Computed values

crystal; symmetry; method; remark; magnetic moment per formula unit [μB]
yttrium zirconium silicide Y₂Zr₃Si₄; No. 14; r2SCAN+rVV10; -; 0.00
intermetallic TiCoRuAl; No. 216; DFT-r2SCAN; -; 0.00
lanthanum manganese oxide La₂MnO₄; No. 139; AM05; -; 3.60
lithium iron oxide Li₅Fe₇O₁₂; No. 5; r2SCAN+U; -; 13.00
Ti3Si; Fm-3m; optB86b-vdW; another spin order may be lower; 1.41
intermetallic VPd₆Tl; No. 225; DFT-r2SCAN; -; 1.83
hafnium ruthenium antimonide Hf₁₀RuSb₅; No. 97; DFT-r2SCAN; -; 0.00
Ba3FeN3; P63/m; DFT-PBE; -; 0.00
lanthanum gold oxide LaAuO₃; No. 57; DFT-HSE06; -; 0.00
potassium sodium palladium fluoride K₃NaPd₂F₉; No. 164; DFT-r2SCAN; -; 0.00
Mo3TeS5; Cmc21; r2SCAN+rVV10; -; 0.00
osmium aluminum silicide Os₂Al₂Si; No. 139; DFT-r2SCAN; -; 0.00
cesium silver aluminum oxide Cs₃AgAl₄O₈; No. 29; DFT-r2SCAN; -; 0.00
rubidium strontium vanadium oxide Rb₂SrV₄O₁₂; No. 125; r2SCAN+U; -; 0.00
strontium ruthenium oxide Sr₃Ru₂O₇; No. 139; LAK; -; 4.06
manganese oxide MnO₂; No. 10; r2SCAN+U; -; 2.2